Calculated properties

r2SCAN+D4, with independent particles gives orthorhombic TaW₄H [Cmcm] an imaginary part of the film's refractive index at 248 nm of 3.10 and a refractive index n of the film at 248 nm of 3.24.